Task: estimate the r2SCAN+rVV10 result for YIn3Cl6 (P21/c).
Answer: volume of the conventional unit cell 1164 Å³ and number of atoms in the cell 40

Task: estimate the HSE06 result for Co4Ni5PtCu2 (I4/mmm).
Answer: volume of the conventional unit cell 288.0 Å³ and number of formula units Z 2

Q: What does PET-OMat-S (machine-learned potential) give for omega-titanium?
A: The unit-cell volume is 51.43 Å³ and the number of atoms in the cell is 3.

Q: What does rev-vdW-DF2 give for KPtAsS2 (P21)?
A: The unit cell volume (10 atoms) is 243.9 Å³.

Q: What does HSE06 give for Ca3Al2O6 (I4/mmm)?
A: The cell volume is 252.4 Å³, the number of atoms in the cell is 22 and the volume per atom is 11.47 Å³.

Task: estimate the MACE-MPA-0 (machine-learned potential) result for Ir$_{7}$Ni (I4/mmm, tetragonal).
Answer: unit cell volume (16 atoms) 225.4 Å³ and volume per atom 14.09 Å³

Q: What does HSE03+SOC give for BaCuOS (Pmmm, orthorhombic)?
A: The conventional cell volume (Z = 1) is 80.73 Å³.

Task: estimate the r2SCAN+rVV10 result for O$_{10}$Sr$_{4}$Ta$_{3}$ (I4/mmm, tetragonal).
Answer: cell volume 462.1 Å³, number of atoms in the cell 34 and volume per atom 13.59 Å³

Task: estimate the r2SCAN result for Ge$_{2}$Hf$_{2}$NbV (Immm, orthorhombic).
Answer: volume of the conventional unit cell (12 atoms) 207.5 Å³

Q: What does PET-OMat-S (machine-learned potential) give for Ni$_{2}$ScSi$_{2}$ (I4/mmm, tetragonal)?
A: The conventional cell volume is 139.2 Å³ and the number of formula units Z is 2.

Q: What does r2SCAN give for AuBiO$_{6}$Sr$_{2}$ (C2/m, monoclinic)?
A: The conventional cell volume (20 atoms) is 302.6 Å³.

Q: What does r2SCAN give for Co$_{2}$In$_{3}$Zr$_{3}$ (P$\bar{6}$2m, hexagonal)?
A: The cell volume V is 152.6 Å³ and the number of formula units Z is 1.

Task: estimate the PET-OMAD-S (machine-learned potential) result for ordered LaAs$_{0.75}$Sb$_{0.25}$ (Cmmm, orthorhombic).
Answer: cell volume (16 atoms) 484.5 Å³

Q: What does r2SCAN give for brizziite (sodium antimonate)?
A: The unit-cell volume (hexagonal axes, 30 atoms) is 388.8 Å³ and the volume per atom is 12.96 Å³.

Task: estimate the AM05 result for HfS$_{4}$Zr (I$\bar{4}$m2, tetragonal).
Answer: cell volume 275.8 Å³ and number of formula units Z 2

Q: What does r2SCAN+D4+SOC give for Ba2Ca2BiTe2Br (I4/mmm)?
A: The volume of the unit cell is 614.2 Å³ and the number of formula units Z is 2.

Task: estimate the LDA result for cobalt digermanide (Cmce, orthorhombic).
Answer: unit cell volume 331.9 Å³ and number of atoms in the cell 24

Q: What does LDA give for Al$_{2}$AsBi (P$\bar{4}$m2, tetragonal)?
A: The volume of the unit cell is 107.3 Å³, the number of formula units Z is 1 and the volume per atom is 26.82 Å³.

Q: What does PBEsol give for AgPd$_{6}$Pt (P4/mmm, tetragonal)?
A: The unit-cell volume (Z = 1) is 118.9 Å³ and the volume per atom is 14.86 Å³.

Task: estimate the PET-OMAD-S (machine-learned potential) result for ordered Sc$_{0.625}$In$_{0.375}$N (Immm, orthorhombic).
Answer: volume of the conventional unit cell (32 atoms) 374.4 Å³

Task: estimate the PBEsol result for CdCu$_{2}$GeSeTe$_{3}$ (Cm, monoclinic).
Answer: unit cell volume (16 atoms) 424.2 Å³

Task: estimate the r2SCAN result for As$_{2}$Bi$_{2}$Ca$_{3}$Pd$_{4}$ (P$\bar{3}$m1, trigonal).
Answer: volume of the unit cell 241.1 Å³ and number of atoms in the cell 11

Task: estimate the r2SCAN+U+rVV10 result for Tl2InCrCl6 (R-3).
Answer: unit cell volume (hexagonal axes) 818.1 Å³, number of atoms in the cell 30 and volume per atom 27.27 Å³

Task: estimate the r2SCAN result for Ge$_{2}$PtTi$_{6}$ (P$\bar{6}$2m, hexagonal).
Answer: unit cell volume 147.8 Å³ and number of atoms in the cell 9